Calculated properties

CeCl6Cs2 (Fm-3m, no. 225) was studied in DFT-PBE, where its conventional cell volume (Z = 4) equals 1326 Å³ and its volume per atom equals 36.83 Å³.
Within GFN1-xTB (tight binding), Al4AsGaP4 (R3m, no. 160) is found to have a conventional cell volume (hexagonal axes) of 648.8 Å³ and a number of formula units Z of 3.
zinc blende AlAs was studied in SCAN, where its conventional cell volume equals 182.8 Å³ and its number of formula units Z equals 4.
AlLiS2 (R3m, no. 160) was studied in DFT-PBEsol, where its conventional cell volume (hexagonal axes, Z = 3) equals 206.2 Å³.